Calculated properties

Within MACE-MPA-0+D3(BJ) (machine-learned potential), TeOSe (P21/m) is found to have a cell volume of 128.9 Å³ and a number of atoms in the cell of 6.
Within r2SCAN, RhSbTe (Pnma) is found to have a cell volume V of 289.0 Å³ and a number of formula units Z of 4.
Within r2SCAN, monoclinic As1 Ni1 Ti2 (P21/m, #11) is found to have a cell volume (Z = 2) of 118.7 Å³.
MoWO5 (I4mm) was studied in PW91, where its volume of the unit cell (Z = 2) equals 250.0 Å³.
PbHg3S2Te2 (Amm2) was studied in LDA, where its cell volume (Z = 2) equals 467.8 Å³.
Within r2SCAN, monoclinic V6C5 (C2/m, #12) is found to have a conventional cell volume (22 atoms) of 213.2 Å³ and a volume per atom of 9.690 Å³.
Within PBEsol, orthorhombic As1 In2 Sc4 Te1 (Cmmm, #65) is found to have a volume of the conventional unit cell of 373.4 Å³ and a number of formula units Z of 2.
Within r2SCAN, orthorhombic O6 Ru1 Y2 (Pbca, #61) is found to have a cell volume V (Z = 8) of 918.0 Å³ and a volume per atom of 12.75 Å³.
Within PBEsol, Cs2PdS2 (Cmc21) is found to have a volume of the unit cell (20 atoms) of 577.9 Å³ and a volume per atom of 28.89 Å³.
Within PET-MAD-S 1.6+D3(BJ) (machine-learned potential), cubic B1 Sb1 (F-43m, #216) is found to have a unit cell volume (8 atoms) of 142.5 Å³ and a volume per atom of 17.82 Å³.
Within PBE+D3(BJ), PtSTe (R3m) is found to have a unit cell volume (hexagonal axes, Z = 3) of 184.6 Å³.
rhombohedral Bi2 S1 Se1 Te1 (R3m, #160) was studied in RPBE+D3, where its unit cell volume (hexagonal axes) equals 457.5 Å³, its number of formula units Z equals 3 and its volume per atom equals 30.50 Å³.